Simulation summary

According to DFT-r2SCAN, Ca$_2$Sr (Immm, No. 71) has a crystallographic density D$_x$ of 1.96 g/cm³ and an E$_{compound}$ − E$_{competing}$ phases of 21 meV per atom.
According to DFT-r2SCAN, Mg2Si2As3P (C2) has a crystallographic density D$_x$ of 3.30 g/cm³, an E$_{compound}$ − E$_{competing}$ phases of 2 meV per atom and a cohesive energy of the solid of 3.54 eV atom⁻¹.
According to DFT-r2SCAN, NOS$_2$Y$_3$ (C2/m, No. 12) has a crystallographic density D$_x$ of 4.41 g/cm³, an E$_{compound}$ − E$_{competing}$ phases of 7 meV per atom and a cohesive energy of the solid of 6.39 eV atom⁻¹.
According to DFT-r2SCAN, Ag$_7$BiSe$_6$ (R3, No. 146) (remark: elastically unstable) has a crystallographic density D$_x$ of 7.18 g/cm³.
At the DFT-r2SCAN level, a-Fe$_{59}$Co$_{16}$B$_{25}$ (remark: a learned potential made the glass) shows a dens. of 7.433 g/cm³, a mean coordination number of 12.135, an average bond length of 2.430 angstrom and a formation energy of -0.002 eV atom⁻¹.
At the r2SCAN+rVV10 level, amorphous La67Hf25Ta8 oxide (remark: a learned potential made the glass) shows a mass density ρ$_m$ of 7.22 g/cm³.
At the DFT-r2SCAN level, Nb5Si2 (Cmce) shows a crystallographic density D$_x$ of 7.39 g/cm³, an E$_{compound}$ − E$_{competing}$ phases of 56 meV per atom, a cohesive energy of the solid of 6.43 eV atom⁻¹ and a N(E$_F$) of 0.50 per eV per atom.
At the DFT-r2SCAN level, zircon-type O$_4$ScV shows a crystallographic density D$_x$ of 3.78 g/cm³, an E$_{compound}$ − E$_{competing}$ phases of -55 meV per atom and a cohesive energy of the solid of 6.46 eV atom⁻¹. As measured, it has a density of 3600 kg/m³.
According to r2SCAN+rVV10, amorphous Al71Mg29 oxide (remark: a learned potential made the glass) has a dens. of 3.106 g/cm³, a tensile modulus of 150.115 GPa, an average cation coordination number of 4.609, an average bond length of 1.871 angstrom and a formation energy of -3.157 eV atom⁻¹.
At the DFT-r2SCAN level, Ni$_{10}$P$_3$Zn (P$\bar{3}$m1, No. 164) shows a crystallographic density D$_x$ of 8.06 g/cm³, an E$_{compound}$ − E$_{competing}$ phases of -13 meV per atom, a cohesive energy of the solid of 4.58 eV atom⁻¹ and a N(E$_F$) of 0.46 per eV per atom.
At the r2SCAN+U level, Zn4TiO5 (P-6m2) shows a crystallographic density D$_x$ of 5.27 g/cm³, an E$_{compound}$ − E$_{competing}$ phases of 193 meV per atom and a N(E$_F$) of 0.21 per eV per atom.
According to DFT-HSE06, ordered Cs$_2$PdTe$_{1.5}$Se$_{0.5}$ (Pm, No. 6) has a crystallographic density D$_x$ of 5.383 g/cm³, a nearest-neighbor distance averaged over all atoms of 2.934 angstrom, an a-axis length of 7.068 angstrom, a b of 4.024 angstrom, a unit-cell edge length c of 13.08 angstrom and a β angle of the conventional unit cell of 90.44 deg.